Computed values

Crystal, Functional, Remark, Result
TiS3(001) deposited on NdSe2(100), r²SCAN+rVV10, -, work of separation W_sep 0.298 J/m2; shortest interfacial contact distance 3.36 angstrom; interface dipole potential step ΔV -0.113 eV
RbMnF3(100) deposited on Ba2ZnO3(001), r²SCAN+rVV10, -, work of separation W_sep 0.95 J/m2; shortest interfacial contact distance 1.94 angstrom; interface dipole potential step ΔV 0.62 eV
Cs2S3(010) deposited on GaAs(100), r²SCAN+rVV10, -, work of separation W_sep 0.558 J/m2; shortest interfacial contact distance 2.32 angstrom; interface dipole potential step ΔV -2.40 eV
SrH2(100) deposited on FeP2(010), r²SCAN+rVV10, -, work of separation W_sep 1.30 J/m2; shortest interfacial contact distance 1.46 angstrom; interface dipole potential step ΔV -1.50 eV
NaBr(110) deposited on Bi2O2Se(103), r²SCAN+rVV10, -, work of separation W_sep 0.414 J/m2; shortest interfacial contact distance 2.33 angstrom; interface dipole potential step ΔV 0.218 eV
"Hf(10-11) deposited on Pd3S(110), lattice match 4", r²SCAN+rVV10, -, work of separation W_sep 4.84 J/m2; shortest interfacial contact distance 2.45 angstrom; Φ(Hf) − Φ(Pd3S) -0.891 eV
Al(100) deposited on FeP2(101), r²SCAN+rVV10, this method failed a lab check: work of separation, work of separation W_sep 2.73 J/m2
AlN(10-10) deposited on TeO2(101), r²SCAN+rVV10, -, work of separation W_sep 2.24 J/m2; shortest interfacial contact distance 1.74 angstrom; interface dipole potential step ΔV 0.06 eV
Ge(111) deposited on MgAl2C2(0001), r²SCAN+rVV10, -, work of separation W_sep 1.52 J/m2; shortest interfacial contact distance 2.04 angstrom; interface dipole potential step ΔV 1.80 eV
TiIr3(111) deposited on FeP2(010), r²SCAN+rVV10, this method failed a lab check: work of separation, work of separation W_sep 4.33 J/m2
"P4mm BaTiO3(100) on Pm-3m SrTiO3(110), fit 4", r²SCAN+rVV10, -, work of separation W_sep 1.49 J/m2; shortest interfacial contact distance 1.87 angstrom; interface dipole potential step ΔV 0.539 eV
I4/mmm Bi2O2Se(112) on Pnma Ca3SiO(110), r²SCAN+rVV10, -, work of separation W_sep 1.46 J/m2; shortest interfacial contact distance 2.25 angstrom
"TiSi2(010) (Fddd) deposited on La2O2Se(0001), lattice match 3", r²SCAN+rVV10, this method failed a lab check: work of separation, work of separation W_sep 1.26 J/m2
Bi2Se3(0001) deposited on InP(111)B, r²SCAN+rVV10, -, work of separation W_sep 0.275 J/m2; shortest interfacial contact distance 3.58 angstrom; interface dipole potential step ΔV -0.0861 eV
rhombohedral MoS2(0001) deposited on RbPrSe2(0001), r²SCAN+rVV10, -, work of separation W_sep 0.31 J/m2; shortest interfacial contact distance 3.39 angstrom; interface dipole potential step ΔV 2.99 eV
Fd-3m MgAl2O4(110) on P-4m2 CdZnTe2(100) [zincblende (110)], r²SCAN+rVV10, -, work of separation W_sep 0.500 J/m2; shortest interfacial contact distance 1.93 angstrom; interface dipole potential step ΔV -0.0631 eV
Ca(001) coating on HfSiO4(100) (zircon type), r²SCAN+rVV10, this method failed its lab check, work of separation W_sep 1.20 J/m2; work of adhesion (limited to the metal's work of cohesion) 1.10 J/m2; contact angle 0 deg
Co2AlSi2(01-11) deposited on CuGaSe2(110), r²SCAN+rVV10, this method failed a lab check: work of separation, work of separation W_sep 1.48 J/m2
PdCu3(100) deposited on In(001), r²SCAN+rVV10, -, work of separation W_sep 2.61 J/m2; shortest interfacial contact distance 2.52 angstrom; Φ(PdCu3) − Φ(In) 0.92 eV
Ni3Ge(110) deposited on CsPbF3(110), r²SCAN+rVV10, this method failed a lab check: work of separation, work of separation W_sep 0.961 J/m2
AlN(11-20) deposited on Cs2O(0001), r²SCAN+rVV10, -, work of separation W_sep 0.292 J/m2; shortest interfacial contact distance 3.37 angstrom; interface dipole potential step ΔV 0.939 eV
MoP(10-10) deposited on ScAlN2(010) [wurtzite (10-10)], r²SCAN+rVV10, this method failed a lab check: work of separation, work of separation W_sep 1.78 J/m2
P63/mmc YCuO2(10-10) on C2/m As2Te3(100), r²SCAN+rVV10, -, work of separation W_sep 0.336 J/m2; shortest interfacial contact distance 2.80 angstrom; interface dipole potential step ΔV -0.0501 eV
"Ta3AlC2(0001) deposited on CaCN2(11-20), lattice match 2", r²SCAN+rVV10, this method failed a lab check: work of separation, work of separation W_sep 1.47 J/m2